When Fe2IrGe (space group F-43m) is calculated with r²SCAN, the density is 12.09 g/cm³, the energy above competing phases is 63 meV/atom, the cohesive energy is 5.23 eV/atom and the states at Fermi level is 0.54 per eV per atom.
We ran r²SCAN+U, from the elastic constants on MnO(SeO₄) (space group No. 15) and found that its longitudinal sound speed of a polycrystal is 5.94 km/s, its shear sound speed of a polycrystal is 3.42 km/s and its Debye temperature from the elastic constants is 476 K.
When 1T-germanium disulfide is calculated with r²SCAN+rVV10, the barrier to sliding is 1.91 meV/Å² and the barrier to sliding, at the harder gap if there are two is 1.91 meV/Å².
We ran LDA on TaNbC₂ (space group No. 166) and found that its volume is 10.8 Å³/atom.